Calculated properties

r2SCAN with HSE06 band edges gives a vanadium dopant on a Zr site in N$_2$O$_3$Zr$_3$ [No. 8] (site 2a at 0.67 0 0.19, in the growth that favours it most) (remark: further charges may be stable) a formation energy with Fermi level at valence band top (charge 0) of 2.39 eV, a formation energy with Fermi level at valence band top (charge -1) of 4.68 eV and a formation energy with Fermi level at valence band top (charge -2) of 8.12 eV.
r2SCAN with HSE06 band edges predicts that an O vacancy in tetragonal zircon BVO (in the growth that favours it most) (remark: further charges may be stable) has a formation energy with Fermi level at valence band top (charge +2) of -3.25 eV, a formation energy with Fermi level at valence band top (charge +1) of -0.57 eV and a formation energy with Fermi level at valence band top (charge 0) of 2.55 eV.